DFT results

LAK predicts that CaCdO2 (space group P4/mmm) (remark: doubtful) has a unit-cell volume of 55.60 Å³ and a number of atoms in the cell of 4.
DFT-LDA predicts that AgIrS2 (space group R3m) has a unit-cell volume (hexagonal axes, Z = 3) of 198.0 Å³.
r2SCAN meta-GGA gives Cu2CdGeSe2S2 (space group C2) a unit-cell volume (16 atoms) of 341.9 Å³ and a volume per atom of 21.37 Å³.
SevenNet-0 (machine-learned potential) gives Zn4Se3S (space group P-43m) a unit-cell volume of 182.1 Å³, a number of atoms in the cell of 8 and a volume per atom of 22.76 Å³.
r2SCAN meta-GGA predicts that CaMgAl (space group P-62m) has a unit-cell volume (Z = 3) of 231.4 Å³.
LAK predicts that TiNb2Ru3 (space group P4/mmm) has a unit-cell volume (6 atoms) of 96.43 Å³ and a volume per atom of 16.07 Å³.
r2SCAN meta-GGA gives ZrWNi6 (space group P-6m2) a unit-cell volume (8 atoms) of 97.12 Å³ and a volume per atom of 12.14 Å³.
r2SCAN meta-GGA gives BeMn4Se3Te2 (space group Imm2) (remark: not the ground state) a unit-cell volume (Z = 2) of 528.4 Å³.
r2SCAN+U predicts that LiIrF4 (space group P2_12_12) has a unit-cell volume of 133.6 Å³, a number of formula units Z of 2 and a volume per atom of 11.13 Å³.
WC gives CuPt (space group P-6m2) a unit-cell volume of 27.10 Å³ and a number of formula units Z of 1.
AM05 gives In3Al2BAs6 (space group Cm) a unit-cell volume of 578.9 Å³, a number of atoms in the cell of 24 and a volume per atom of 24.12 Å³.
r2SCAN+rVV10 gives K2AuBi (space group Cmcm) a unit-cell volume of 548.0 Å³ and a number of formula units Z of 4.
r2SCAN meta-GGA gives Ta4In (space group R-3m) a unit-cell volume (hexagonal axes, Z = 3) of 279.9 Å³ and a volume per atom of 18.66 Å³.
DFT (PBEsol) gives PtNiSi (space group Pm) a unit-cell volume (Z = 3) of 114.6 Å³.
r2SCAN+U gives Y2NiSiO6 (space group I-42d) a unit-cell volume (160 atoms) of 1915 Å³.
DFT (PBEsol) predicts that YTaGa (space group P4/nmm) has a unit-cell volume of 126.7 Å³ and a number of formula units Z of 2.